With PBEsol, we obtain for Cu1 Hf3 Te2 Ti3 in P-62m a volume of the unit cell (Z = 1) of 170.0 Å³ and a volume per atom of 18.89 Å³.

Calculations on S4 Sn1 Ta1 in Cmmm with MACE-MPA-0 (machine-learned potential) (remark: doubtful: it relaxed to a cell whose proportions differ from the given one's by over 8%) yield a unit-cell volume (Z = 2) of 273.5 Å³.

Calculations on orthorhombic SrCuO2 with HSE06 yield a unit cell volume of 223.0 Å³ and a number of formula units Z of 4.

With LDA, we obtain for NiCoSi4 in R-3m a volume of the unit cell (hexagonal axes, 18 atoms) of 224.2 Å³ and a volume per atom of 12.45 Å³.

With r2SCAN, we obtain for C18 Si17 Ta36 Tl1 in P-6m2 a unit cell volume of 996.5 Å³ and a number of formula units Z of 1.

With r2SCAN, we obtain for DyRu2Si2 in I4/mmm a unit cell volume of 164.7 Å³ and a number of formula units Z of 2.

With r2SCAN, we obtain for Cu1 Ga1 Si2 Sr1 in I-4m2 a volume of the conventional unit cell (10 atoms) of 184.3 Å³.

Calculations on L12 lanthanum tristannide with PBE yield a cell volume V (Z = 1) of 111.6 Å³ and a volume per atom of 27.89 Å³.

With PBEsol, we obtain for Pt3Pd3GeSi2 in P-62m a conventional cell volume (Z = 1) of 130.9 Å³.

With PBEsol, we obtain for LaMgGa in P-6m2 a volume of the conventional unit cell (3 atoms) of 74.31 Å³ and a volume per atom of 24.77 Å³.

Calculations on Ag1 Na1 Si1 Te4 Zn1 in I-4 with r2SCAN yield a unit cell volume (16 atoms) of 502.8 Å³ and a volume per atom of 31.43 Å³.

With r2SCAN, we obtain for CdP2O6 in P212121 a unit-cell volume (Z = 4) of 469.4 Å³.